Calculated properties

PBEsol gives Au in Fm-3m a unit cell volume (4 atoms) of 67.95 Å³. PET-OMAD-S (machine-learned potential) predicts that ZrVInC in P-3m1 has a unit cell volume of 123.3 Å³, a number of formula units Z of 2 and a volume per atom of 15.42 Å³.